First-principles data

Formula  Symmetry  Functional  Bulk over shear modulus  Longitudinal sound speed [km/s]  Transverse sound speed [km/s]  Mean sound speed [km/s]  Debye temperature [K]  Minimum lattice thermal conductivity [W/(m K)]
HfSiTe4  #36  r²SCAN+rVV10  1.39  2.95  1.79  1.97  191  0.38